{"formula": "FeMg2AsO6", "sg": "No. 146", "case": "T/K = 600", "xc": "r²SCAN+U", "phonon frequency at which cumulative κ_lat reaches 50% of the total [cm⁻¹]": 97, "phonon frequency at which cumulative κ_lat reaches 90% of the total [cm⁻¹]": 203}
{"formula": "VCu2AgSe4", "sg": "No. 111", "case": "T/K = 600", "xc": "r2SCAN meta-GGA", "phonon frequency at which cumulative κ_lat reaches 50% of the total [cm⁻¹]": 25, "phonon frequency at which cumulative κ_lat reaches 90% of the total [cm⁻¹]": 58}
{"formula": "NiCO3", "sg": "No. 167", "case": "T/K = 300", "xc": "r²SCAN+U", "phonon frequency at which cumulative κ_lat reaches 50% of the total [cm⁻¹]": 116, "phonon frequency at which cumulative κ_lat reaches 90% of the total [cm⁻¹]": 245}
{"formula": "Y4Zr3O12", "sg": "P-1", "case": "at 600 K", "xc": "r2SCAN meta-GGA", "phonon frequency at which cumulative κ_lat reaches 50% of the total [cm⁻¹]": 66, "phonon frequency at which cumulative κ_lat reaches 90% of the total [cm⁻¹]": 197}
{"formula": "Mo7La7O30", "sg": "No. 148", "case": "T/K = 300", "xc": "r²SCAN+U", "phonon frequency at which cumulative κ_lat reaches 50% of the total [cm⁻¹]": 41, "phonon frequency at which cumulative κ_lat reaches 90% of the total [cm⁻¹]": 154}
{"formula": "BaGeP2", "sg": "I-42d", "case": "at 600 K", "xc": "r²SCAN+rVV10", "phonon frequency at which cumulative κ_lat reaches 50% of the total [cm⁻¹]": 40, "phonon frequency at which cumulative κ_lat reaches 90% of the total [cm⁻¹]": 124}
{"formula": "IrNiBiO6", "sg": "No. 102", "case": "T/K = 600", "xc": "r²SCAN+U", "phonon frequency at which cumulative κ_lat reaches 50% of the total [cm⁻¹]": 62, "phonon frequency at which cumulative κ_lat reaches 90% of the total [cm⁻¹]": 134}
{"formula": "TiCrLaCaO6", "sg": "No. 7", "case": "T/K = 600", "xc": "r²SCAN+U", "phonon frequency at which cumulative κ_lat reaches 50% of the total [cm⁻¹]": 63, "phonon frequency at which cumulative κ_lat reaches 90% of the total [cm⁻¹]": 314}
{"formula": "AlScBa2S5", "sg": "No. 36", "case": "T/K = 300", "xc": "r²SCAN+rVV10", "phonon frequency at which cumulative κ_lat reaches 50% of the total [cm⁻¹]": 43, "phonon frequency at which cumulative κ_lat reaches 90% of the total [cm⁻¹]": 152}
{"formula": "NbAu3Te4", "sg": "No. 215", "case": "T/K = 300", "xc": "r²SCAN+rVV10", "phonon frequency at which cumulative κ_lat reaches 50% of the total [cm⁻¹]": 18, "phonon frequency at which cumulative κ_lat reaches 90% of the total [cm⁻¹]": 30}
{"formula": "HoAlO3", "sg": "Pnma", "case": "at 600 K", "xc": "r2SCAN meta-GGA", "phonon frequency at which cumulative κ_lat reaches 50% of the total [cm⁻¹]": 73, "phonon frequency at which cumulative κ_lat reaches 90% of the total [cm⁻¹]": 396}
{"formula": "Ni2VO3(PO4)", "sg": "Cm", "case": "at 300 K", "xc": "r²SCAN+U", "phonon frequency at which cumulative κ_lat reaches 50% of the total [cm⁻¹]": 74, "phonon frequency at which cumulative κ_lat reaches 90% of the total [cm⁻¹]": 185}
{"formula": "Ga2TeSeS", "sg": "No. 9", "case": "T/K = 600", "xc": "r²SCAN+rVV10", "phonon frequency at which cumulative κ_lat reaches 50% of the total [cm⁻¹]": 35, "phonon frequency at which cumulative κ_lat reaches 90% of the total [cm⁻¹]": 69}
{"formula": "CoSF", "sg": "No. 10", "case": "T/K = 300", "xc": "r2SCAN meta-GGA", "phonon frequency at which cumulative κ_lat reaches 50% of the total [cm⁻¹]": 90, "phonon frequency at which cumulative κ_lat reaches 90% of the total [cm⁻¹]": 210}
{"formula": "Ho2Se3", "sg": "No. 70", "case": "T/K = 300", "xc": "r²SCAN+rVV10", "phonon frequency at which cumulative κ_lat reaches 50% of the total [cm⁻¹]": 33, "phonon frequency at which cumulative κ_lat reaches 90% of the total [cm⁻¹]": 77}
{"formula": "half-Heusler ScNiSb", "sg": "F-43m", "case": "at 600 K", "xc": "r2SCAN meta-GGA", "phonon frequency at which cumulative κ_lat reaches 50% of the total [cm⁻¹]": 91, "phonon frequency at which cumulative κ_lat reaches 90% of the total [cm⁻¹]": 136}
{"formula": "hexagonal perovskite Ru2MgBa3O9", "case": "T/K = 600", "xc": "r2SCAN meta-GGA", "phonon frequency at which cumulative κ_lat reaches 50% of the total [cm⁻¹]": 56, "phonon frequency at which cumulative κ_lat reaches 90% of the total [cm⁻¹]": 238}
{"formula": "CaCuP2O7", "sg": "P21/c", "case": "at 600 K", "xc": "r2SCAN meta-GGA", "phonon frequency at which cumulative κ_lat reaches 50% of the total [cm⁻¹]": 65, "phonon frequency at which cumulative κ_lat reaches 90% of the total [cm⁻¹]": 209}
{"formula": "Zn2P2S7", "sg": "No. 5", "case": "T/K = 600", "xc": "r2SCAN meta-GGA", "phonon frequency at which cumulative κ_lat reaches 50% of the total [cm⁻¹]": 38, "phonon frequency at which cumulative κ_lat reaches 90% of the total [cm⁻¹]": 66}
{"formula": "PtBa2Se", "sg": "No. 166", "case": "T/K = 300", "xc": "r²SCAN+rVV10", "phonon frequency at which cumulative κ_lat reaches 50% of the total [cm⁻¹]": 40, "phonon frequency at which cumulative κ_lat reaches 90% of the total [cm⁻¹]": 90}
{"formula": "NiCr2GeO6", "sg": "R3", "case": "at 300 K", "xc": "r²SCAN+U", "phonon frequency at which cumulative κ_lat reaches 50% of the total [cm⁻¹]": 88, "phonon frequency at which cumulative κ_lat reaches 90% of the total [cm⁻¹]": 184}
{"formula": "Mn3Pt", "sg": "P-4m2", "case": "at 600 K", "xc": "r2SCAN meta-GGA", "phonon frequency at which cumulative κ_lat reaches 50% of the total [cm⁻¹]": 76, "phonon frequency at which cumulative κ_lat reaches 90% of the total [cm⁻¹]": 195}
{"formula": "ordered W0.25Mo0.75Te0.5S1.5", "sg": "No. 187", "case": "T/K = 300", "xc": "r²SCAN+rVV10", "phonon frequency at which cumulative κ_lat reaches 50% of the total [cm⁻¹]": 99, "phonon frequency at which cumulative κ_lat reaches 90% of the total [cm⁻¹]": 149}
{"formula": "GaSrPO", "sg": "No. 186", "case": "T/K = 300", "xc": "r2SCAN meta-GGA", "phonon frequency at which cumulative κ_lat reaches 50% of the total [cm⁻¹]": 70, "phonon frequency at which cumulative κ_lat reaches 90% of the total [cm⁻¹]": 150}